DFT results

compound; space group; system; functional; maximum host-atom displacement [Å]
TaMo4N5; Amm2; neutral N interstitial, 50-atom cell; DFT-r2SCAN; 0.756